Calculations on Cd4Hg2STe5 in No. 156 with r2SCAN+D3(BJ)-ATM yield a formation energy per atom of -0.4 eV atom⁻¹.
With r²SCAN, we obtain for Sr3CdPdO6 (strontium cadmium palladium oxide) in No. 167 a formation energy per atom of -2.2 eV atom⁻¹.
With r2SCAN+rVV10, we obtain for chalcopyrite MgSiAs2 in I-42d a formation energy per atom of -0.4 eV atom⁻¹.
Calculations on Zr3Co4Ge2Si2 in Immm with r²SCAN yield a formation energy per atom of -0.7 eV atom⁻¹.
Calculations on intermetallic ScAuZn2 in No. 225 with r²SCAN yield a formation energy per atom of -0.5 eV atom⁻¹.
Calculations on intermetallic Y2MgAg in No. 123 with r²SCAN yield a formation energy per atom of -0.2 eV atom⁻¹.
Calculations on NaEuHgSb (sodium europium mercury antimonide) in No. 216 with r2SCAN+rVV10 yield a formation energy per atom of -0.8 eV atom⁻¹.
Calculations on ordered Hf0.3Ti0.7O2 in No. 14 with HSE06 yield a formation energy per atom of -3.3 eV atom⁻¹.